DFT results

crystal & space group & method & remark & energy of mixing from Fe3Pt2Ni2 and Fe3Pd2Ni2 in the C2/m structure [meV/atom] \\
\hline
intermetallic Fe6PdPt3Ni4 & No. 1 & HSE03 & doubtful: it includes the strain energy of another functional's geometry & -6.948 \\